Computed values

crystal	space group	measured	theory	remark	result
rhombohedral ZrS2	R-3m	ZrS2 (P-3m1): density 3.82 g/cm³ (pycnometry)	r2SCAN+rVV10	-	density 3.723 g/cm³; mean distance to the nearest neighbour 2.566 Å; lattice constant a 3.676 Å; lattice constant c 35.52 Å; mean distance from the Zr site to its 6 nearest neighbours 2.566 Å
triclinic RuTe7S4O28	P1	-	r2SCAN+rVV10	-	density 4.61 g/cm³; energy above competing phases 26 meV/atom; cohesive energy 4.15 eV/atom
melt-quenched amorphous Co59B26Y15	-	-	r²SCAN	a learned potential made the glass	density 7.03 g/cm³
glassy Al2O3-HfO2-MgO (molar ratio 58.7:20.6:20.6)	-	-	r2SCAN+rVV10	a learned potential made the glass	density 4.255 g/cm³; Young's modulus 162.895 GPa; mean coordination of the cations 4.897; mean bond length 1.891 Å; formation energy -3.278 eV/atom
trigonal PtAgC	P-3	-	r²SCAN	-	density 12.32 g/cm³; energy above competing phases 49 meV/atom; cohesive energy 5.39 eV/atom; states at Fermi level 0.32 per eV per atom
triclinic NiCo2F8	P1	-	r2SCAN+U	-	density 3.70 g/cm³; energy above competing phases 40 meV/atom
amorphous As29In17Se54	-	-	r2SCAN+rVV10	a learned potential made the glass	density 4.943 g/cm³; Young's modulus 23.375 GPa; mean coordination 3.053; mean bond length 2.582 Å; formation energy -0.250 eV/atom
melt-quenched amorphous Fe62B29C9	-	-	r²SCAN	a learned potential made the glass	density 6.98 g/cm³
glassy Se43.4Ge23S18.6Sb15	-	-	a learned potential	-	density 4.177 g/cm³; number density 33.445 atoms/nm³; mean coordination 2.664
hexagonal Ti3S4F	P63/mmc	-	r2SCAN+rVV10	-	density 3.36 g/cm³; energy above competing phases 253 meV/atom; cohesive energy 5.24 eV/atom; states at Fermi level 0.53 per eV per atom
orthorhombic Ba4MgAg3	Pmm2	-	r²SCAN	-	density 4.84 g/cm³; energy above competing phases 28 meV/atom; cohesive energy 2.50 eV/atom; states at Fermi level 0.75 per eV per atom
rhombohedral La4N3S	R-3m	-	HSE06	-	density 6.53 g/cm³; energy above competing phases -3 meV/atom